DFT results

formula; space group; theory; remark; result
InGaN2; P-6m2; PET-OMAD-S (machine-learned potential); -; conventional cell volume (4 atoms) 52.44 Å³
InGa2As3; I-4m2; AM05; -; "volume of the unit cell (Z = 2) 294.8 Å³; volume per atom 24.57 Å³"
BaMg3Ga2Ge2O10Cl2; P21/m; HSE06; -; volume of the unit cell (40 atoms) 553.2 Å³
NbIr; P4/mmm; revPBE; -; "volume of the conventional unit cell (2 atoms) 32.67 Å³; volume per atom 16.34 Å³"
rhombohedral BiFeO3; -; r2SCAN+U; -; "cell volume V (hexagonal axes) 375.6 Å³; number of formula units Z 6"
RbHf2Se4; C2/m; r2SCAN+rVV10; -; "cell volume V 410.3 Å³; number of formula units Z 2"
orthorhombic CaCl2; Pnnm; rev-vdW-DF2; -; unit-cell volume (6 atoms) 164.8 Å³
Mg4TeSe2S; Pmm2; r2SCAN+rVV10; -; "volume of the unit cell 640.8 Å³; number of atoms in the cell 24; volume per atom 26.70 Å³"
BaEuAg2Cu2Ge4; C222; PBEsol; -; cell volume (Z = 2) 394.5 Å³
Sc3Mo4; I4/mmm; PBEsol; -; unit cell volume (14 atoms) 253.4 Å³
Pd4Au4Cd; I4/mmm; r²SCAN; -; unit-cell volume (Z = 2) 296.1 Å³
CsScS2; P63/mmc; PET-OMAD-S+D3(BJ) (machine-learned potential); -; "conventional cell volume 189.8 Å³; number of formula units Z 2"
Ca2AuO2Cl; R-3m; r²SCAN; -; "unit-cell volume (hexagonal axes, 18 atoms) 339.8 Å³; volume per atom 18.88 Å³"
MnIn2Zr2Se6; C2/m; r2SCAN+rVV10; -; "unit cell volume 577.5 Å³; number of atoms in the cell 22"
Ag2Al2S2TeSe; P1; PBEsol; -; "unit cell volume 188.4 Å³; number of formula units Z 1; volume per atom 23.54 Å³"
LiAsO3; C2/m; PBEsol; -; "cell volume V (20 atoms) 285.8 Å³; volume per atom 14.29 Å³"
Sn5STe4; C2/m; PBEsol; -; "volume of the unit cell 588.5 Å³; number of formula units Z 2"
PbSe; I4/mmm; rev-vdW-DF2; -; "unit cell volume 249.2 Å³; number of atoms in the cell 8; volume per atom 31.16 Å³"
CoRh2Ir9; P4/mmm; r²SCAN; -; "conventional cell volume 166.8 Å³; number of formula units Z 1"
ZrTi3Si4; Cm; SG4; -; "conventional cell volume 244.3 Å³; number of formula units Z 2; volume per atom 15.27 Å³"
GaAl5SbAs5; P3m1; TPSSh; -; "conventional cell volume (Z = 1) 288.4 Å³; volume per atom 24.04 Å³"
GaSBr; Pmn21; optB88-vdW; -; "volume of the conventional unit cell (Z = 2) 155.9 Å³; volume per atom 25.98 Å³"
CuAl7; C2/m; PBEsol; -; "unit cell volume 246.7 Å³; number of atoms in the cell 16; volume per atom 15.42 Å³"
Sc2TiN3; Cmmm; HSE06; -; unit-cell volume (24 atoms) 252.8 Å³
WS2; P-6m2; r2SCAN+D3(BJ); -; "unit cell volume 166.5 Å³; number of formula units Z 3"
Ta3Re; Immm; r²SCAN; -; "unit cell volume 136.2 Å³; number of formula units Z 2"
C15b ZrNi5; -; r²SCAN; -; "volume of the conventional unit cell 293.8 Å³; number of atoms in the cell 24; volume per atom 12.24 Å³"
PdAuMg; I4mm; LAK; -; "volume of the unit cell (6 atoms) 104.7 Å³; volume per atom 17.44 Å³"
Ca3BiP; P4/mbm; r2SCAN+rVV10; -; "cell volume V 309.0 Å³; number of atoms in the cell 10"
Lu16Ti15TeO56; R-3m; r²SCAN; -; "unit-cell volume (hexagonal axes, Z = 3) 3036 Å³; volume per atom 11.50 Å³"
Sc3Ni2Os4; C2/m; r²SCAN; -; volume of the unit cell (Z = 4) 559.1 Å³
MnP; Cmcm; SevenNet-l3i5 (machine-learned potential); doubtful: it relaxed to a cell whose proportions differ from the given one's by over 8%; unit cell volume (Z = 4) 92.74 Å³